Within r2SCAN+U and r2SCAN, Ca2W3O8 (Cm) is found to have a strongest Raman line of 556 cm-1, a strongest Raman line percent of area of 11, a strongest Raman line efficiency of 450 ×10⁻⁹ per cm per sr, a total Raman efficiency of 4100 ×10⁻⁹ per cm per sr and a mean electronic permittivity of 5.55. Within r²SCAN, rhombohedral Cu3NbSeS3 (R3m) is found to have a strongest Raman line of 416 cm-1, a strongest Raman line percent of area of 27, a strongest Raman line efficiency of 1200 ×10⁻⁹ per cm per sr, a total Raman efficiency of 4400 ×10⁻⁹ per cm per sr and a mean electronic permittivity of 6.35. orthorhombic K3SbS4 was studied in r2SCAN+rVV10 and r2SCAN, where its strongest Raman line equals 354 cm-1, its strongest Raman line percent of area equals 44, its strongest Raman line efficiency equals 890 ×10⁻⁹ per cm per sr, its total Raman efficiency equals 2000 ×10⁻⁹ per cm per sr and its mean electronic permittivity equals 3.71. tetragonal CaAu2F8 (I422) was studied in r²SCAN, where its strongest Raman line equals 578 cm-1, its strongest Raman line percent of area equals 46, its strongest Raman line efficiency equals 230 ×10⁻⁹ per cm per sr, its total Raman efficiency equals 500 ×10⁻⁹ per cm per sr and its mean electronic permittivity equals 2.55. Within r2SCAN+rVV10 and r2SCAN, half-Heusler LaPdBi is found to have a strongest Raman line of 103 cm-1, a strongest Raman line percent of area of 98, a strongest Raman line efficiency of 56000 ×10⁻⁹ per cm per sr, a total Raman efficiency of 57000 ×10⁻⁹ per cm per sr and a mean electronic permittivity of 19.02. cinnabar HgTe was studied in r2SCAN+rVV10 and r2SCAN, where its strongest Raman line equals 103 cm-1, its strongest Raman line percent of area equals 65, its strongest Raman line efficiency equals 91000 ×10⁻⁹ per cm per sr, its total Raman efficiency equals 140000 ×10⁻⁹ per cm per sr and its mean electronic permittivity equals 14.58. In experiments on HgTe (phase not stated), the electronic permittivity is 15.2 (77 K, reflectance). Within r2SCAN+rVV10 and r2SCAN, monoclinic Sb3O2F5 (P2/c) is found to have a strongest Raman line of 521 cm-1, a strongest Raman line percent of area of 11, a strongest Raman line efficiency of 79 ×10⁻⁹ per cm per sr, a total Raman efficiency of 690 ×10⁻⁹ per cm per sr and a mean electronic permittivity of 3.22. Within r²SCAN, MgGa2O4 (R3m) is found to have a strongest Raman line of 685 cm-1, a strongest Raman line percent of area of 29, a strongest Raman line efficiency of 17 ×10⁻⁹ per cm per sr, a total Raman efficiency of 59 ×10⁻⁹ per cm per sr and a mean electronic permittivity of 3.56.